Calculations on Y4ZrIn5 [P4/mmm] with DFT (r2SCAN) yield an yttrium 4d density of states at the Fermi energy per eV per yttrium atom of 0.78, a zirconium 4d density of states at the Fermi energy per eV per zirconium atom of 1.26, an indium 5s density of states at the Fermi energy per eV per indium atom of 0.035 and an indium 5p density of states at the Fermi energy per eV per indium atom of 0.24.
Calculations on LuPt [Pnma] with DFT (r2SCAN) yield a lutetium 5d density of states at the Fermi energy per eV per lutetium atom of 0.65, a lutetium 4f density of states at the Fermi energy per eV per lutetium atom of 0.002 and a platinum 5d density of states at the Fermi energy per eV per platinum atom of 0.11.
With DFT (r2SCAN), we obtain for Zr₆Rh₅Pt [Immm] a zirconium 4d density of states at the Fermi energy per eV per zirconium atom of 0.87, a rhodium 4d density of states at the Fermi energy per eV per rhodium atom of 0.53 and a platinum 5d density of states at the Fermi energy per eV per platinum atom of 0.29.
Calculations on NbNiRhGa [I4̄m2] with DFT (r2SCAN) yield a niobium 4d density of states at the Fermi energy per eV per niobium atom of 0.16, a nickel 3d density of states at the Fermi energy per eV per nickel atom of 0.18, a rhodium 4d density of states at the Fermi energy per eV per rhodium atom of 0.14, a gallium 4s density of states at the Fermi energy per eV per gallium atom of 0.002 and a gallium 4p density of states at the Fermi energy per eV per gallium atom of 0.11.
With DFT (r2SCAN), we obtain for La₃ZnAl [Cmcm] a lanthanum 5d density of states at the Fermi energy per eV per lanthanum atom of 0.72, a lanthanum 4f density of states at the Fermi energy per eV per lanthanum atom of 0.10, a zinc 3d density of states at the Fermi energy per eV per zinc atom of 0.009 and an aluminum 3p density of states at the Fermi energy per eV per aluminum atom of 0.38.
Calculations on AgInSn3 [C2/m] with DFT (r2SCAN) yield a silver 4d density of states at the Fermi energy per eV per silver atom of 0.055, an indium 5s density of states at the Fermi energy per eV per indium atom of 0.13, an indium 5p density of states at the Fermi energy per eV per indium atom of 0.34, a tin 5s density of states at the Fermi energy per eV per tin atom of 0.089 and a tin 5p density of states at the Fermi energy per eV per tin atom of 0.39.
With DFT (r2SCAN), we obtain for SrNiScSe₃ [Cmcm] a strontium 4d density of states at the Fermi energy per eV per strontium atom of 0.030, a nickel 3d density of states at the Fermi energy per eV per nickel atom of 0.98, a scandium 3d density of states at the Fermi energy per eV per scandium atom of 0.17 and a selenium 4p density of states at the Fermi energy per eV per selenium atom of 0.086.
Calculations on Sr₂Pd₄Zn₃Al [P4̄m2] with DFT (r2SCAN) yield a strontium 4d density of states at the Fermi energy per eV per strontium atom of 0.47, a palladium 4d density of states at the Fermi energy per eV per palladium atom of 0.15, a zinc 3d density of states at the Fermi energy per eV per zinc atom of 0.007 and an aluminum 3p density of states at the Fermi energy per eV per aluminum atom of 0.84.